Calculated properties

Ga6SnTe10 in C2 was studied in r²SCAN+rVV10, where its energy above the hull (EAH) equals 0.0 meV atom⁻¹, its cohesive energy per atom equals 3.12 eV atom⁻¹, its calculated density equals 5.58 g/cm³ and its formation energy per atom including spin-orbit coupling equals -0.367 eV atom⁻¹. Measurements on Ga6SnTe10 (rhombohedral, R32) find a density of 5.68 g/cm³ (X-ray diffraction).
FeV₅O₁₂ in P1, no. 1 was studied in r²SCAN+U, where its energy above the hull (EAH) equals 48 meV atom⁻¹ and its calculated density equals 3.43 g/cm³.
BaBi₂O₆ in P-31m, no. 162 was studied in r²SCAN, where its energy above the hull (EAH) equals 0.0 meV atom⁻¹, its cohesive energy per atom equals 4.12 eV atom⁻¹, its calculated density equals 6.88 g/cm³ and its formation energy per atom including spin-orbit coupling equals -1.396 eV atom⁻¹.
Cs2KIrI6 in Fm-3m was studied in r²SCAN+rVV10, where its energy above the hull (EAH) equals 62 meV atom⁻¹, its cohesive energy per atom equals 2.96 eV atom⁻¹, its calculated density equals 4.98 g/cm³ and its formation energy per atom including spin-orbit coupling equals -1.058 eV atom⁻¹.
Within r²SCAN, Sc₃O₄I in Cmcm, no. 63 is found to have an energy above the hull (EAH) of 77 meV atom⁻¹, a cohesive energy per atom of 6.47 eV atom⁻¹, a calculated density of 4.61 g/cm³ and a formation energy per atom including spin-orbit coupling of -3.383 eV atom⁻¹.
NaAlSi₃O₈ in P-1, no. 2 was studied in r²SCAN, where its energy above the hull (EAH) equals 0.0 meV atom⁻¹, its cohesive energy per atom equals 6.20 eV atom⁻¹ and its calculated density equals 2.63 g/cm³. Experimentally, it has a density of 2.62 g/cm³ (analbite, 293 K).
KNaSn2I6 in R3 was studied in r²SCAN+rVV10, where its energy above the hull (EAH) equals 37 meV atom⁻¹, its cohesive energy per atom equals 2.68 eV atom⁻¹, its calculated density equals 4.23 g/cm³ and its formation energy per atom including spin-orbit coupling equals -0.895 eV atom⁻¹.
C₂₂H₁₂S₄ in P-1, no. 2 was studied in r²SCAN+rVV10, where its energy above the hull (EAH) equals 175 meV atom⁻¹, its cohesive energy per atom equals 5.45 eV atom⁻¹ and its calculated density equals 1.65 g/cm³.
Cs₂Ti₆O₁₃ in C2/m, no. 12 was studied in r²SCAN, where its energy above the hull (EAH) equals 3 meV atom⁻¹, its cohesive energy per atom equals 6.32 eV atom⁻¹ and its calculated density equals 4.47 g/cm³.
tetragonal thallium indium diselenide was studied in r²SCAN+rVV10, where its energy above the hull (EAH) equals 0.0 meV atom⁻¹, its cohesive energy per atom equals 3.27 eV atom⁻¹, its calculated density equals 7.11 g/cm³ and its formation energy per atom including spin-orbit coupling equals -0.627 eV atom⁻¹. As measured, it has a density of 7.18 g/cm³ (tetragonal, single crystal, 293 K).
Within r²SCAN+rVV10, BaAg₂ZrBr₈ in P-1, no. 2 is found to have an energy above the hull (EAH) of 55 meV atom⁻¹, a cohesive energy per atom of 3.59 eV atom⁻¹ and a calculated density of 4.80 g/cm³.
Cs4ZnO3 in P21/c was studied in r²SCAN+rVV10, where its energy above the hull (EAH) equals 0.0 meV atom⁻¹, its cohesive energy per atom equals 3.08 eV atom⁻¹ and its calculated density equals 5.24 g/cm³.